Computed values

- V<sub>2</sub>P<sub>2</sub>O<sub>7</sub> (space group #12), element: V: harmonic phonons in HSE06 (as a correction to r2SCAN's, with PBEsol+U's Born charges) minimum Γ-point optical mode frequency with the HSE06 hybrid functional (imaginary modes negative) 120 cm-1, HSE06 hybrid-functional frequency of the top Gamma-point mode excluding the LO shift 1175 cm-1, lowest phonon frequency at cell-doubling wavevectors (HSE06, negative if imaginary) -14 cm-1, upper limit of the phonon spectrum calculated with HSE06 1254 cm-1